We ran DFT (r2SCAN) on Ba1 Np1 O6 Pd1 (P3̄1c) and found that its local magnetic moment on Np is 1.04 μB and its local magnetic moment on O is -0.05 μB.
When Au3 Co1 Sc4 (P4/mmm) is calculated with DFT (r2SCAN), the local magnetic moment on Co is 1.53 μB.